Calculated properties

With PBEsol, we obtain for Mn3Cr3Fe5Si5 (space group R3m) (remark: doubtful) a volume of the conventional unit cell (hexagonal axes, Z = 3) of 517.9 Å³. Calculations on MgZr2Au (space group P4mm) with r2SCAN yield a conventional cell volume of 84.48 Å³ and a number of formula units Z of 1. Calculations on YScOSe2 (space group Pnma) with r2SCAN yield a volume of the unit cell of 403.6 Å³ and a number of atoms in the cell of 20. Calculations on TiRhCu2 (space group P4/mmm) with WC yield a volume of the conventional unit cell (4 atoms) of 52.08 Å³. With PET-OMAD-S (machine-learned potential), we obtain for ordered AlP0.6Sb0.4 (space group Imm2) a unit-cell volume of 469.8 Å³, a number of atoms in the cell of 20 and a volume per atom of 23.49 Å³. With PET-MAD-S 1.6 (machine-learned potential), we obtain for Sc3In2N5 (space group C2/m) a unit cell volume (20 atoms) of 236.4 Å³ and a volume per atom of 11.82 Å³. With PBE, we obtain for Rb2PtSi2 (space group P-3m1) a cell volume V (5 atoms) of 208.5 Å³ and a volume per atom of 41.70 Å³. With r2SCAN, we obtain for fcc Fe (space group Fm-3m) a cell volume V (4 atoms) of 48.53 Å³. With HSE06, we obtain for Ca2AuAg (space group P4/mmm) a conventional cell volume of 100.4 Å³ and a number of formula units Z of 1. Calculations on RbMgRuCl6 (space group P312) with r²SCAN+rVV10 yield a cell volume V of 249.3 Å³ and a number of atoms in the cell of 9. Calculations on LaPdHg (space group P-62m) with r2SCAN yield a unit-cell volume of 214.1 Å³, a number of formula units Z of 3 and a volume per atom of 23.79 Å³. Calculations on ScAgTe2 (space group R3m) with PBE yield a unit-cell volume (hexagonal axes, 12 atoms) of 358.6 Å³.